Calculated properties

Formula & Symmetry & Theory & Result \\
\hline
Mg$_5$NiCu$_4$ & P4/mmm, No. 123 & r2SCAN meta-GGA & saturation magnetic polarisation J$_s$ 0.021 T; spin polarization at the Fermi level -8 % \\
HfTiZnAl & P4mm, No. 99 & r2SCAN meta-GGA & saturation magnetic polarisation J$_s$ 0.19 T; spin polarization at the Fermi level 15 % \\
Cs$_5$Au$_2$ & C2/c, No. 15 & r2SCAN meta-GGA & saturation magnetic polarisation J$_s$ 0.014 T; spin polarization at the Fermi level -12 % \\
Ti$_3$NbAl$_2$ & P-3m1, No. 164 & r2SCAN meta-GGA & saturation magnetic polarisation J$_s$ 0.013 T; spin polarization at the Fermi level -9 % \\
Zr5Au3S & P63/mcm & r2SCAN meta-GGA & saturation magnetic polarisation J$_s$ 0.050 T; spin polarization at the Fermi level -12 % \\
Y$_6$Ag$_2$S & P2$_1$/c, No. 14 & r2SCAN meta-GGA & saturation magnetic polarisation J$_s$ 0.078 T; spin polarization at the Fermi level -1 % \\
Ca$_3$Cr$_2$Ti$_3$O$_{12}$ & Ia-3d, No. 230 & r²SCAN+U & saturation magnetic polarisation J$_s$ 0.072 T \\
Ba$_3$Sr$_2$Ca$_2$ & C2/m, No. 12 & r2SCAN meta-GGA & saturation magnetic polarisation J$_s$ 0.002 T; spin polarization at the Fermi level 35 % \\
Ba6PdSb2 & P-62m & r²SCAN+rVV10 & saturation magnetic polarisation J$_s$ 0.009 T; spin polarization at the Fermi level 9 % \\
Mn$_6$Co$_5$Ir & Immm, No. 71 & r2SCAN meta-GGA & saturation magnetic polarisation J$_s$ 1.98 T; spin polarization at the Fermi level 82 % \\
Y$_2$NiSi$_2$ & C2/m, No. 12 & r2SCAN meta-GGA & saturation magnetic polarisation J$_s$ 0.080 T; spin polarization at the Fermi level 35 % \\
Mg$_6$CoGa$_2$ & Imm2, No. 44 & r2SCAN meta-GGA & saturation magnetic polarisation J$_s$ 0.067 T; spin polarization at the Fermi level -9 % \\
MnNiRhGe & I-4m2, No. 119 & r2SCAN meta-GGA & saturation magnetic polarisation J$_s$ 0.98 T; spin polarization at the Fermi level 1 % \\
CsInNpSe$_3$ & P2$_1$/m, No. 11 & r²SCAN+rVV10 & saturation magnetic polarisation J$_s$ 0.21 T; spin polarization at the Fermi level 83 % \\
Ni$_2$PtIn & P4/mmm, No. 123 & r2SCAN meta-GGA & saturation magnetic polarisation J$_s$ 0.20 T; spin polarization at the Fermi level -55 % \\
CsSrPuBr$_6$ & P-31c, No. 163 & r²SCAN+U & saturation magnetic polarisation J$_s$ 0.14 T \\